Computed values

Sr2BiScO6 in P21/c / r²SCAN+rVV10 / conventional cell volume 274.0 Å³ / number of atoms in the cell 20
Ca1 Fe1 La1 O4 in #129 / r²SCAN+U / conventional cell volume 183.5 Å³ / number of atoms in the cell 14
N4 Y5 in #12 / r2SCAN / conventional cell volume 1796 Å³ / number of formula units Z 12 / volume per atom 16.63 Å³
Au1 S2 Tl1 in #194 / SevenNet-0 (machine-learned potential) / conventional cell volume 184.4 Å³ / number of atoms in the cell 8
2H-SnS2 in P-3m1 / r²SCAN+D3(BJ) / conventional cell volume 69.04 Å³ / number of atoms in the cell 3
chalcopyrite MgSiN2 / vdW-DF2 / conventional cell volume (Z = 4) 176.5 Å³
Hf2 In1 N5 Sc2 in #166 / LAK / conventional cell volume (hexagonal axes) 400.3 Å³ / number of formula units Z 3 / volume per atom 13.34 Å³
Bi1 Ca1 Li7 in #156 / r²SCAN+rVV10 / conventional cell volume 198.8 Å³ / number of formula units Z 1 / volume per atom 22.09 Å³
Co1 In6 Sn2 in #189 / r2SCAN / conventional cell volume 214.8 Å³ / number of atoms in the cell 9
Au2 Ba1 Ge1 Te4 in #23 / HSE06 / conventional cell volume (16 atoms) 549.5 Å³ / volume per atom 34.34 Å³
Al1 In4 P1 Sb4 in #160 / PBEsol / conventional cell volume (hexagonal axes) 947.2 Å³ / number of formula units Z 3
Al1 As1 Ga2 N2 in #156 / vdW-DF-cx / conventional cell volume 85.88 Å³ / number of atoms in the cell 6
La3ScO6 in Amm2 / r²SCAN+D3(BJ) / conventional cell volume 311.2 Å³ / number of formula units Z 2
PbSnSSe in R3m / PBEsol / conventional cell volume (hexagonal axes) 311.6 Å³ / number of formula units Z 3 / volume per atom 25.97 Å³
Ca2 Ir4 Li1 Si3 in #115 / AM05 / conventional cell volume (10 atoms) 163.4 Å³
Ga3Pt in Pm-3n / PBEsol / conventional cell volume (8 atoms) 124.2 Å³